Computed values

NaCuCoF5 (space group P-1) by r2SCAN+U => valence band effective density of states N_v at 300 K 1.4e+20 cm^-3, spacing between the uppermost valence band and the next one of like spin 0.16 eV, energy distance to the opposite-spin VBM 0.15 eV
CaMo3(BO3)4 (space group C2) by r2SCAN+U => valence band effective density of states N_v at 300 K 3.1e+20 cm^-3, spacing between the uppermost valence band and the next one of like spin 0.08 eV, energy distance to the opposite-spin VBM 1.54 eV
Na4MnO4 (space group P-1) by r2SCAN+U => valence band effective density of states N_v at 300 K 1.4e+20 cm^-3, spacing between the uppermost valence band and the next one of like spin 0.02 eV, energy distance to the opposite-spin VBM 1.78 eV
CsHgNpS3 (space group Cmcm) by r2SCAN+rVV10 => valence band effective density of states N_v at 300 K 1.1e+20 cm^-3, spacing between the uppermost valence band and the next one of like spin 0.00 eV, energy distance to the opposite-spin VBM 2.07 eV
EuYAgTe3 (space group Cmcm) by r2SCAN+rVV10 => valence band effective density of states N_v at 300 K 1.3e+21 cm^-3, spacing between the uppermost valence band and the next one of like spin 0.00 eV, energy distance to the opposite-spin VBM 0.70 eV
Cs2PuCl4F2 (space group C2/m) by r2SCAN+rVV10 => valence band effective density of states N_v at 300 K 1.2e+21 cm^-3, spacing between the uppermost valence band and the next one of like spin 0.00 eV, energy distance to the opposite-spin VBM 0.91 eV
MnOF (space group P41212) by r2SCAN+U => valence band effective density of states N_v at 300 K 2e+20 cm^-3, spacing between the uppermost valence band and the next one of like spin 0.00 eV, energy distance to the opposite-spin VBM 0.64 eV
TmNpO4 (space group R-3m) by DFT-r2SCAN => valence band effective density of states N_v at 300 K 4.6e+19 cm^-3, spacing between the uppermost valence band and the next one of like spin 0.22 eV, energy distance to the opposite-spin VBM 1.81 eV
CrZrVO6 (space group P42nm) by r2SCAN+U => valence band effective density of states N_v at 300 K 2e+20 cm^-3, spacing between the uppermost valence band and the next one of like spin 0.00 eV, energy distance to the opposite-spin VBM 0.53 eV
K2Y2PuS6 (space group C2/m) by r2SCAN+rVV10 => valence band effective density of states N_v at 300 K 3.5e+19 cm^-3, spacing between the uppermost valence band and the next one of like spin 0.38 eV, energy distance to the opposite-spin VBM 0.63 eV
NaPuTeSe (space group R3m) by r2SCAN+rVV10 => valence band effective density of states N_v at 300 K 2.2e+19 cm^-3, spacing between the uppermost valence band and the next one of like spin 0.08 eV, energy distance to the opposite-spin VBM 0.89 eV
Cs2OsCl6 (cesium hexachloroosmate) (space group Fm-3m) by r2SCAN+rVV10 => valence band effective density of states N_v at 300 K 1.1e+21 cm^-3, spacing between the uppermost valence band and the next one of like spin 1.67 eV, energy distance to the opposite-spin VBM 0.48 eV
SrEu(CN2)I2 (space group Cm) by DFT-r2SCAN => valence band effective density of states N_v at 300 K 3e+21 cm^-3, spacing between the uppermost valence band and the next one of like spin 0.00 eV, energy distance to the opposite-spin VBM 2.97 eV
γ-cobalt metavanadate (space group P-1) by r2SCAN+U => valence band effective density of states N_v at 300 K 2.4e+20 cm^-3, spacing between the uppermost valence band and the next one of like spin 0.09 eV, energy distance to the opposite-spin VBM 0.21 eV
RbAg2VBr6 (space group P1) by r2SCAN+U+rVV10 => valence band effective density of states N_v at 300 K 5.6e+19 cm^-3, spacing between the uppermost valence band and the next one of like spin 0.18 eV, energy distance to the opposite-spin VBM 0.03 eV
Tl2VSe2F (space group P21/m) by DFT-r2SCAN => valence band effective density of states N_v at 300 K 3.7e+19 cm^-3, spacing between the uppermost valence band and the next one of like spin 0.14 eV, energy distance to the opposite-spin VBM 0.28 eV
RbNp3O9 (space group Pm) by DFT-r2SCAN => valence band effective density of states N_v at 300 K 1.8e+20 cm^-3, spacing between the uppermost valence band and the next one of like spin 0.70 eV, energy distance to the opposite-spin VBM 1.30 eV
ordered KFeSe0.5S1.5 (space group P1) by r2SCAN+rVV10 => valence band effective density of states N_v at 300 K 7.2e+19 cm^-3, spacing between the uppermost valence band and the next one of like spin 0.22 eV, energy distance to the opposite-spin VBM 0.01 eV
C4H14Cl4CuN2 (space group P21/c) by r2SCAN+rVV10 => valence band effective density of states N_v at 300 K 5.9e+20 cm^-3, spacing between the uppermost valence band and the next one of like spin 0.00 eV, energy distance to the opposite-spin VBM 0.53 eV
RbPuCl5 (space group C2/c) by r2SCAN+rVV10 => valence band effective density of states N_v at 300 K 1e+20 cm^-3, spacing between the uppermost valence band and the next one of like spin 0.00 eV, energy distance to the opposite-spin VBM 0.62 eV
MnIn2VCl6 (space group P-1) by r2SCAN+U => valence band effective density of states N_v at 300 K 2.5e+20 cm^-3, spacing between the uppermost valence band and the next one of like spin 0.00 eV, energy distance to the opposite-spin VBM 0.92 eV
YVF7 (space group P21/c) by r2SCAN+U => valence band effective density of states N_v at 300 K 7.2e+20 cm^-3, spacing between the uppermost valence band and the next one of like spin 0.00 eV, energy distance to the opposite-spin VBM 2.26 eV